DFT results

LaGa2P3 (Pc) / r2SCAN+rVV10 / unit cell volume (Z = 12): 1622 Å³
orthorhombic ScIn2GaN4 (Cmmm, No. 65) / CHGNet 0.3.0+D3(BJ) (machine-learned potential) / unit-cell volume (32 atoms): 372.2 Å³
aluminum / EAM (force field) / cell volume V (4 atoms): 65.55 Å³ / volume per atom: 16.39 Å³
tetragonal Zr3MnRu2 (P4/mmm, No. 123) / r²SCAN / volume of the conventional unit cell: 105.2 Å³ / number of atoms in the cell: 6
cubic perovskite lead zirconate / HSE / unit cell volume: 71.40 Å³ / number of formula units Z: 1
tetragonal Cu3InTe4 (P-4m2, No. 115) / r2SCAN+rVV10 / volume of the conventional unit cell (Z = 1): 216.3 Å³ / volume per atom: 27.04 Å³
monoclinic AsSeBr (P2_1/m, No. 11) / rVV10 / unit cell volume: 163.6 Å³ / number of formula units Z: 2
tetragonal Ba2PtIrN2 (P4/mmm, No. 123) / GGA-PBEsol / unit-cell volume (Z = 1): 125.5 Å³